| Formula | Symmetry | Method | Result |
|---|---|---|---|
| TaNbGe2As2 | P4mm | r²SCAN | elastic constant (C11) 269 GPa; elastic constant (C12) 93.7 GPa; elastic constant (C13) 77.3 GPa; elastic constant (C33) 348 GPa; elastic constant (C44) 84.6 GPa; elastic constant (C66) 125 GPa |
| Pd-Ag compound Pd<sub>3</sub>Ag | Cmmm, #65 | r²SCAN | elastic constant (C44) 70.8 GPa; elastic constant (C55) 27.2 GPa; elastic constant (C66) 69.9 GPa |
| thallium molybdate | C2, #5 | r²SCAN | elastic constant (C44) 10.9 GPa; elastic constant (C55) 10.5 GPa; elastic constant (C66) 8.7 GPa; elastic constant (C15) -1.3 GPa; elastic constant (C25) -1.0 GPa; elastic constant (C35) -3.4 GPa |
| Tb-Tl compound Tb<sub>2</sub>Tl | Pmmn, #59 | r²SCAN | elastic constant (C44) 30.5 GPa; elastic constant (C55) 16.6 GPa; elastic constant (C66) 36.5 GPa |